DFT results

compound, symmetry, functional, result
RuMn5, Cmmm, r2SCAN, 44 component of the elastic stiffness tensor in Voigt notation 110 GPa; 55 component of the elastic stiffness tensor in Voigt notation 68.7 GPa; 66 component of the elastic stiffness tensor in Voigt notation 112 GPa
Mo3KCsO10, P-1, r2SCAN, 11 component of the elastic stiffness tensor in Voigt notation 64.6 GPa; 12 component of the elastic stiffness tensor in Voigt notation 22.6 GPa; 13 component of the elastic stiffness tensor in Voigt notation 15.8 GPa; 22 component of the elastic stiffness tensor in Voigt notation 41.5 GPa; 23 component of the elastic stiffness tensor in Voigt notation 15.3 GPa; 33 component of the elastic stiffness tensor in Voigt notation 24.1 GPa
PtSe2O5, C2/c, r2SCAN+rVV10, 11 component of the elastic stiffness tensor in Voigt notation 57.6 GPa; 12 component of the elastic stiffness tensor in Voigt notation 15.4 GPa; 13 component of the elastic stiffness tensor in Voigt notation 6.6 GPa; 22 component of the elastic stiffness tensor in Voigt notation 54.0 GPa; 23 component of the elastic stiffness tensor in Voigt notation 24.4 GPa; 33 component of the elastic stiffness tensor in Voigt notation 47.8 GPa
CaY4S6, Cmcm, r2SCAN, 44 component of the elastic stiffness tensor in Voigt notation 30.4 GPa; 55 component of the elastic stiffness tensor in Voigt notation 27.0 GPa; 66 component of the elastic stiffness tensor in Voigt notation 62.7 GPa
SnPdMgLi, F-43m, r2SCAN, 11 component of the elastic stiffness tensor in Voigt notation 108 GPa; 12 component of the elastic stiffness tensor in Voigt notation 70.5 GPa; 44 component of the elastic stiffness tensor in Voigt notation 68.6 GPa
Nb2O3F3, R-3m, r2SCAN, 11 component of the elastic stiffness tensor in Voigt notation 250 GPa; 12 component of the elastic stiffness tensor in Voigt notation 95.2 GPa; 13 component of the elastic stiffness tensor in Voigt notation 132 GPa; 33 component of the elastic stiffness tensor in Voigt notation 188 GPa; 44 component of the elastic stiffness tensor in Voigt notation 116 GPa; 14 component of the elastic stiffness tensor in Voigt notation -61.4 GPa
MnRh2Pt, P4/mmm, r2SCAN, 11 component of the elastic stiffness tensor in Voigt notation 331 GPa; 12 component of the elastic stiffness tensor in Voigt notation 156 GPa; 13 component of the elastic stiffness tensor in Voigt notation 177 GPa; 33 component of the elastic stiffness tensor in Voigt notation 314 GPa; 44 component of the elastic stiffness tensor in Voigt notation 155 GPa; 66 component of the elastic stiffness tensor in Voigt notation 135 GPa
Sn3Ga3La2, Pmmm, r2SCAN, 44 component of the elastic stiffness tensor in Voigt notation 34.1 GPa; 55 component of the elastic stiffness tensor in Voigt notation 36.9 GPa; 66 component of the elastic stiffness tensor in Voigt notation 38.2 GPa
BaAs2O6, C2/c, r2SCAN, 44 component of the elastic stiffness tensor in Voigt notation 25.7 GPa; 55 component of the elastic stiffness tensor in Voigt notation 41.0 GPa; 66 component of the elastic stiffness tensor in Voigt notation 37.4 GPa; 15 component of the elastic stiffness tensor in Voigt notation -10.4 GPa; 25 component of the elastic stiffness tensor in Voigt notation -10.2 GPa; 35 component of the elastic stiffness tensor in Voigt notation -24.8 GPa
MnYGe, Pnma, r2SCAN, 11 component of the elastic stiffness tensor in Voigt notation 173 GPa; 12 component of the elastic stiffness tensor in Voigt notation 42.5 GPa; 13 component of the elastic stiffness tensor in Voigt notation 41.1 GPa; 22 component of the elastic stiffness tensor in Voigt notation 162 GPa; 23 component of the elastic stiffness tensor in Voigt notation 55.6 GPa; 33 component of the elastic stiffness tensor in Voigt notation 128 GPa
ZnMoO4, P21/c, r2SCAN, 44 component of the elastic stiffness tensor in Voigt notation 26.6 GPa; 55 component of the elastic stiffness tensor in Voigt notation 30.8 GPa; 66 component of the elastic stiffness tensor in Voigt notation 21.2 GPa; 15 component of the elastic stiffness tensor in Voigt notation -11.0 GPa; 25 component of the elastic stiffness tensor in Voigt notation -4.0 GPa; 35 component of the elastic stiffness tensor in Voigt notation -15.8 GPa
ZnNiLa2, P2_1/m, r2SCAN, 46 component of the elastic stiffness tensor in Voigt notation 1.0 GPa
K2CeN6O18, P2_1/c, r2SCAN, 11 component of the elastic stiffness tensor in Voigt notation 29.9 GPa; 12 component of the elastic stiffness tensor in Voigt notation 18.8 GPa; 13 component of the elastic stiffness tensor in Voigt notation 13.5 GPa; 22 component of the elastic stiffness tensor in Voigt notation 36.3 GPa; 23 component of the elastic stiffness tensor in Voigt notation 15.8 GPa; 33 component of the elastic stiffness tensor in Voigt notation 27.8 GPa
FeMg2O4, Cmmm, r2SCAN+U, 44 component of the elastic stiffness tensor in Voigt notation 95.9 GPa; 55 component of the elastic stiffness tensor in Voigt notation 75.4 GPa; 66 component of the elastic stiffness tensor in Voigt notation 90.7 GPa
ordered Ba0.0625Sr0.875Ca0.0625, P4/mmm, r2SCAN, 11 component of the elastic stiffness tensor in Voigt notation 12.6 GPa; 12 component of the elastic stiffness tensor in Voigt notation 10.2 GPa; 13 component of the elastic stiffness tensor in Voigt notation 9.7 GPa; 33 component of the elastic stiffness tensor in Voigt notation 11.2 GPa; 44 component of the elastic stiffness tensor in Voigt notation 10.8 GPa; 66 component of the elastic stiffness tensor in Voigt notation 11.8 GPa
La6SnP4, Cmcm, r2SCAN+rVV10, 11 component of the elastic stiffness tensor in Voigt notation 104 GPa; 12 component of the elastic stiffness tensor in Voigt notation 54.9 GPa; 13 component of the elastic stiffness tensor in Voigt notation 40.0 GPa; 22 component of the elastic stiffness tensor in Voigt notation 93.9 GPa; 23 component of the elastic stiffness tensor in Voigt notation 44.8 GPa; 33 component of the elastic stiffness tensor in Voigt notation 104 GPa
CoGd7I12, P1, r2SCAN+rVV10, 24 component of the elastic stiffness tensor in Voigt notation 0.8 GPa; 25 component of the elastic stiffness tensor in Voigt notation 0.2 GPa; 26 component of the elastic stiffness tensor in Voigt notation 0.0 GPa; 34 component of the elastic stiffness tensor in Voigt notation -2.5 GPa; 35 component of the elastic stiffness tensor in Voigt notation -0.4 GPa; 36 component of the elastic stiffness tensor in Voigt notation 1.3 GPa
AlBi3S6, Cmc2_1, r2SCAN+rVV10, 11 component of the elastic stiffness tensor in Voigt notation 96.9 GPa; 12 component of the elastic stiffness tensor in Voigt notation 30.5 GPa; 13 component of the elastic stiffness tensor in Voigt notation 57.0 GPa; 22 component of the elastic stiffness tensor in Voigt notation 87.2 GPa; 23 component of the elastic stiffness tensor in Voigt notation 45.2 GPa; 33 component of the elastic stiffness tensor in Voigt notation 106 GPa
In2Ba3As4, C2/c, r2SCAN+rVV10, 11 component of the elastic stiffness tensor in Voigt notation 77.5 GPa; 12 component of the elastic stiffness tensor in Voigt notation 19.3 GPa; 13 component of the elastic stiffness tensor in Voigt notation 31.0 GPa; 22 component of the elastic stiffness tensor in Voigt notation 97.8 GPa; 23 component of the elastic stiffness tensor in Voigt notation 21.9 GPa; 33 component of the elastic stiffness tensor in Voigt notation 59.4 GPa
Ga2Nb5Sb, I4/mcm, r2SCAN, 11 component of the elastic stiffness tensor in Voigt notation 343 GPa; 12 component of the elastic stiffness tensor in Voigt notation 94.9 GPa; 13 component of the elastic stiffness tensor in Voigt notation 109 GPa; 33 component of the elastic stiffness tensor in Voigt notation 296 GPa; 44 component of the elastic stiffness tensor in Voigt notation 99.4 GPa; 66 component of the elastic stiffness tensor in Voigt notation 98.5 GPa
AuRh2Y4, R-3m, r2SCAN, 11 component of the elastic stiffness tensor in Voigt notation 123 GPa; 12 component of the elastic stiffness tensor in Voigt notation 69.5 GPa; 13 component of the elastic stiffness tensor in Voigt notation 71.1 GPa; 33 component of the elastic stiffness tensor in Voigt notation 114 GPa; 44 component of the elastic stiffness tensor in Voigt notation 44.2 GPa; 14 component of the elastic stiffness tensor in Voigt notation 14.0 GPa
tetragonal Ta5Si3, -, r2SCAN, 11 component of the elastic stiffness tensor in Voigt notation 437 GPa; 12 component of the elastic stiffness tensor in Voigt notation 148 GPa; 13 component of the elastic stiffness tensor in Voigt notation 123 GPa; 33 component of the elastic stiffness tensor in Voigt notation 372 GPa; 44 component of the elastic stiffness tensor in Voigt notation 100 GPa; 66 component of the elastic stiffness tensor in Voigt notation 150 GPa
Ca5Sn2As6, Pbam, r2SCAN+rVV10, 44 component of the elastic stiffness tensor in Voigt notation 25.3 GPa; 55 component of the elastic stiffness tensor in Voigt notation 24.5 GPa; 66 component of the elastic stiffness tensor in Voigt notation 39.2 GPa
C5H9NS2, P-1, r2SCAN+rVV10, 45 component of the elastic stiffness tensor in Voigt notation -0.1 GPa; 46 component of the elastic stiffness tensor in Voigt notation -3.0 GPa; 56 component of the elastic stiffness tensor in Voigt notation -0.8 GPa
CrW5V6, Immm, r2SCAN, 11 component of the elastic stiffness tensor in Voigt notation 317 GPa; 12 component of the elastic stiffness tensor in Voigt notation 157 GPa; 13 component of the elastic stiffness tensor in Voigt notation 197 GPa; 22 component of the elastic stiffness tensor in Voigt notation 372 GPa; 23 component of the elastic stiffness tensor in Voigt notation 148 GPa; 33 component of the elastic stiffness tensor in Voigt notation 315 GPa
KGa(SeO3)2, Pnma, r2SCAN, 44 component of the elastic stiffness tensor in Voigt notation 28.0 GPa; 55 component of the elastic stiffness tensor in Voigt notation 36.5 GPa; 66 component of the elastic stiffness tensor in Voigt notation 31.7 GPa
C14H18Cl2N2Pd, P-1, r2SCAN+rVV10, 45 component of the elastic stiffness tensor in Voigt notation -1.9 GPa; 46 component of the elastic stiffness tensor in Voigt notation 0.1 GPa; 56 component of the elastic stiffness tensor in Voigt notation 0.7 GPa
Al2Sr3Ge2, Immm, r2SCAN, 44 component of the elastic stiffness tensor in Voigt notation 27.9 GPa; 55 component of the elastic stiffness tensor in Voigt notation 29.7 GPa; 66 component of the elastic stiffness tensor in Voigt notation 35.3 GPa
CuPd5Mn4, Pmmm, r2SCAN, 44 component of the elastic stiffness tensor in Voigt notation 99.1 GPa; 55 component of the elastic stiffness tensor in Voigt notation 57.6 GPa; 66 component of the elastic stiffness tensor in Voigt notation 101 GPa
Os4PrB4, P4_2/n, r2SCAN, 11 component of the elastic stiffness tensor in Voigt notation 377 GPa; 12 component of the elastic stiffness tensor in Voigt notation 216 GPa; 13 component of the elastic stiffness tensor in Voigt notation 191 GPa; 33 component of the elastic stiffness tensor in Voigt notation 491 GPa; 44 component of the elastic stiffness tensor in Voigt notation 128 GPa; 66 component of the elastic stiffness tensor in Voigt notation 133 GPa
Co2AsTe2, P63/mmc, r2SCAN+rVV10, 11 component of the elastic stiffness tensor in Voigt notation 155 GPa; 12 component of the elastic stiffness tensor in Voigt notation 73.3 GPa; 13 component of the elastic stiffness tensor in Voigt notation 40.1 GPa; 33 component of the elastic stiffness tensor in Voigt notation 43.6 GPa; 44 component of the elastic stiffness tensor in Voigt notation 28.6 GPa
SrHgO2, R-3m, r2SCAN, 11 component of the elastic stiffness tensor in Voigt notation 79.3 GPa; 12 component of the elastic stiffness tensor in Voigt notation 34.2 GPa; 13 component of the elastic stiffness tensor in Voigt notation 51.0 GPa; 33 component of the elastic stiffness tensor in Voigt notation 197 GPa; 44 component of the elastic stiffness tensor in Voigt notation 3.4 GPa; 14 component of the elastic stiffness tensor in Voigt notation -1.6 GPa